Calculated properties

ordered Ta0.5Nb1.5Se (space group No. 99), -1.5% biaxial strain parallel to (001) by r²SCAN+D3(BJ) → lowest optical phonon at the zone centre (negative if imaginary) 48.09 cm⁻¹
N2Zn2Zr (space group No. 164) by SG4 → lowest optical phonon at the zone centre (negative if imaginary) 64.26 cm⁻¹
Ca4TeSeF4 (space group Cmmm), +3% biaxial strain in the (001) plane, other dimensions held by HSE06 → lowest optical phonon at the zone centre (negative if imaginary) 35.91 cm⁻¹
CuAlS2 (space group P63/mmc) by r²SCAN+D3(BJ)-ATM → lowest optical phonon at the zone centre (negative if imaginary) 22.80 cm⁻¹, mean electronic relative permittivity 6.315, long-wavelength refractive index (mean over directions) 2.513; vs experiment: CuAlS2 (chalcopyrite, I-42d): refractive index 2.4
SrTe (space group P63/mmc), at 1.5 GPa by GGA-PBEsol → lowest optical phonon at the zone centre (negative if imaginary) 85.25 cm⁻¹